{"compound": "CsSmCdTe3", "space_group": "Cmcm", "method": "r²SCAN+rVV10", "vib. entropy (50 K) [J/(mol K)]": 66.0, "vib. entropy (100 K) [J/(mol K)]": 143.4, "vib. entropy (200 K) [J/(mol K)]": 238.8, "vib. entropy (298 K) [J/(mol K)]": 297.0, "vib. entropy (600 K) [J/(mol K)]": 400.2, "vib. entropy (1000 K) [J/(mol K)]": 477.0}
{"compound": "trigonal BaSi2", "space_group": "P-3m1", "method": "PET-OMAD-S (machine-learned potential)", "average linear CTE at 300 K [×10⁻⁶ K⁻¹]": 7.252, "heat-capacity-weighted average of the mode Grüneisen parameters at 300 K": 0.714, "C_p at 300 K [J/(mol K)]": 68.64, "entropy at 298.15 K [J/(mol K)]": 96.57, "experimental value": "BaSi2 (Pnma): linear thermal expansion coefficient 8.2 10⁻⁶/K (293 to 923 K)"}
{"compound": "Rb3La2PaSe6", "space_group": "C2/m", "method": "r²SCAN+rVV10", "E_hull [meV/atom]": 24, "cohesive energy [eV atom⁻¹]": 4.73, "N(E_F) [per eV per atom]": 0.49, "Sommerfeld constant without mass enhancement [mJ/(mol K²)]": 13.9, "density ρ [g/cm^3]": 5.23, "formation enthalpy with spin-orbit coupling [eV atom⁻¹]": -1.888}
{"compound": "β-K2SO4-type dicesium zinc tetrachloride (Cs2ZnCl4)", "method": "r²SCAN+rVV10", "vib. entropy (50 K) [J/(mol K)]": 72.8, "vib. entropy (100 K) [J/(mol K)]": 152.6, "vib. entropy (200 K) [J/(mol K)]": 255.5, "vib. entropy (298 K) [J/(mol K)]": 320.6, "vib. entropy (600 K) [J/(mol K)]": 440.3, "vib. entropy (1000 K) [J/(mol K)]": 528.5}
{"compound": "PtPd₆Sr₃B₂", "space_group": "R3̄m, #166", "method": "DFT (r2SCAN)", "E_hull [meV/atom]": 3, "cohesive energy [eV atom⁻¹]": 4.65, "N(E_F) [per eV per atom]": 0.19, "Sommerfeld constant without mass enhancement [mJ/(mol K²)]": 5.5, "density ρ [g/cm^3]": 8.83, "formation enthalpy with spin-orbit coupling [eV atom⁻¹]": -0.633}
{"compound": "TiIr2In", "space_group": "P4/mmm", "method": "PBEsol+DMFT", "linear specific heat coefficient γ [mJ/(mol K²)]": 3.672}
{"compound": "PdCo", "space_group": "Pmma, #51", "method": "PBEsol+DMFT", "linear specific heat coefficient γ [mJ/(mol K²)]": 80.62}
{"compound": "CuCoZr", "space_group": "Cmcm, #63", "method": "DFT (r2SCAN)", "E_hull [meV/atom]": 90, "cohesive energy [eV atom⁻¹]": 4.93, "N(E_F) [per eV per atom]": 0.73, "Sommerfeld constant without mass enhancement [mJ/(mol K²)]": 5.16, "density ρ [g/cm^3]": 8.18}
{"compound": "Sr₄PBr₅", "space_group": "C2/m, #12", "method": "r²SCAN+rVV10", "vib. entropy (50 K) [J/(mol K)]": 80, "vib. entropy (100 K) [J/(mol K)]": 193, "vib. entropy (200 K) [J/(mol K)]": 344, "vib. entropy (298 K) [J/(mol K)]": 440, "vib. entropy (600 K) [J/(mol K)]": 611, "vib. entropy (1000 K) [J/(mol K)]": 738}
{"compound": "Au₄Ti", "space_group": "I4/m, #87", "method": "DFT (r2SCAN)", "vib. entropy (50 K) [J/(mol K)]": 35.0, "vib. entropy (100 K) [J/(mol K)]": 91.0, "vib. entropy (200 K) [J/(mol K)]": 166.5, "vib. entropy (298 K) [J/(mol K)]": 214.0, "vib. entropy (600 K) [J/(mol K)]": 299.5, "vib. entropy (1000 K) [J/(mol K)]": 363.0}
{"compound": "Rh₂Zr₃Hf", "space_group": "P4mm, #99", "method": "DFT (r2SCAN)", "E_hull [meV/atom]": 14, "cohesive energy [eV atom⁻¹]": 6.32, "N(E_F) [per eV per atom]": 0.70, "Sommerfeld constant without mass enhancement [mJ/(mol K²)]": 9.90, "density ρ [g/cm^3]": 9.54, "formation enthalpy with spin-orbit coupling [eV atom⁻¹]": -0.607}
{"compound": "CsCl-type CdGd", "method": "DFT (r2SCAN)", "E_hull [meV/atom]": 0.0, "cohesive energy [eV atom⁻¹]": 2.91, "N(E_F) [per eV per atom]": 0.57, "Sommerfeld constant without mass enhancement [mJ/(mol K²)]": 2.70, "density ρ [g/cm^3]": 8.44}